| Crystal | Symmetry | Method | Result |
|---|---|---|---|
| (HBr)(HI) | Cm | HSE06 hybrid DFT | calculated lowest direct bandgap 5.16 eV; calculated band gap including spin-orbit coupling 4.50 eV; calculated smallest same-k valence-to-conduction gap with SOC 4.97 eV |
| copper ferrite | P4_122 | HSE06 hybrid DFT | calculated VBM–CBM gap 3.0 eV |